* Si$_2$C$_3$H$_6$Cl$_4$ (space group #2): r²SCAN+rVV10 electron effective mass m* 1.50 m_0
* ScAlBi2O6 (space group Cm): MN15-L electron effective mass m* 0.71 m_0
* Cs2NaIrF6 (space group R-3m): r²SCAN electron effective mass m* 9.70 m_0
* Na2SiMoN4 (space group I-4), on the lattice of Na2GeMoN4: r²SCAN-L electron effective mass m* 1.55 m_0
* C$_5$H$_{12}$Cl$_2$N$_2$Pd (space group #19), 1.5 GPa: HSE06 electron effective mass m* 4.36 m_0
* RbCuZrSe$_2$S (space group #63): r²SCAN electron effective mass m* 0.73 m_0
* RbScPb (space group P4/nmm): r²SCAN electron effective mass m* 2.90 m_0
* Zn$_2$PtO$_4$ (space group #95): r²SCAN electron effective mass m* 1.00 m_0
* Cs6Au2Br3Cl (space group C2/m): r²SCAN+rVV10 electron effective mass m* 0.65 m_0
* Nd$_2$NF$_3$ (space group #12): r²SCAN electron effective mass m* 2.40 m_0
* K$_7$SrY$_2$B$_{15}$O$_{30}$ (space group #155): r²SCAN electron effective mass m* 0.64 m_0
* Na$_4$P$_2$O$_7$ (space group #19): r²SCAN electron effective mass m* 0.55 m_0